When orthorhombic calcium bismuth tantalate (at 300 K) is calculated with r²SCAN, the median free path (heat carriers) is 1.8 nm, the median speed (heat carriers) is 1.8 km/s and the median lifetime (heat carriers) is 1.4 ps. When bromellite (beryllia) (at 6 GPa) is calculated with r²SCAN, the lowest optical phonon at the zone centre (negative if imaginary) is 339.9 cm⁻¹, the mean lattice thermal conductivity at 300 K is 418.8 W/(m K), the lattice thermal conductivity across the c axis at 300 K is 420.0 W/(m K), the lattice thermal conductivity along the c axis at 300 K is 416.4 W/(m K) and the mean lattice thermal conductivity at 300 K with a single isotope of each element is 428.8 W/(m K). Experimentally, BeO (P63mc) at ambient pressure has a thermal conductivity of 250 W/(m K) (substrate). Experimentally, BeO (alpha, P63mc) at ambient pressure has a thermal conductivity of 2.72 W/(cm K) (300 K). Experimentally, BeO (bromellite, P63mc) at ambient pressure has a thermal conductivity of 370 W/(m K) (in the basal plane). We ran r²SCAN with spin–orbit coupling on holes in cubic magnesium silicide (remark: The undoped crystal's own electrons and holes change the coefficient by 10 μV/K or more up to 10¹⁹ per cm³ at 600 K and up to 10¹⁹ at 900 K, and the second set's often at heavier doping and lower temperature too. Those values, of which some even have their sign reversed, hang on the gap, and on giving electrons and holes the same relaxation time. r2SCAN usually makes a gap too narrow. HSE06 gives these bands a gap of 0.55 eV) and found that its Seebeck coefficient at 900 K (doping 1e+18 per cm³) is -2 μV/K, its Seebeck coefficient at 900 K (doping 1e+19 per cm³) is 169 μV/K, its Seebeck coefficient at 900 K (doping 1e+20 per cm³) is 295 μV/K and its Seebeck coefficient at 900 K (doping 1e+21 per cm³) is 127 μV/K. We ran r²SCANh on Ag(BF₄)F [No. 85] and found that its formation energy is -2.35 eV per atom. We ran r²SCAN on IrSiTe [No. 14] (at 300 K) and found that its frequency below which heat is carried (50%) is 69 cm-1 and its frequency below which heat is carried (90%) is 115 cm-1. We ran LDA on La₂Ir₂Si [No. 15] and found that its formation energy is -0.84 eV per atom. When RbNaTiF6 [P312] is calculated with r²SCAN, the electron density of states mass is 39 m_e, the effective density of conduction states at 300 K is 6e+21 per cm³, the distance to the next conduction band is 0.00 eV, the hole density of states mass is 44 m_e, the effective density of valence states at 300 K is 7.3e+21 per cm³ and the distance to the next valence band is 0.00 eV. We ran r²SCAN+U and HSE06 on RbW₃Cl₉ [No. 147] and found that its static dielectric constant is 6.0.